Simulation summary

formula	space group	system	method	surface energy γ [J/m2]
calcium iron tantalum oxide Ca2FeTaO6	P21/m	(10-1)-oriented surface	DFT-r2SCAN	1.1
silver telluride AgTe5	Cmcm	(001)-oriented surface	r2SCAN+rVV10	0.3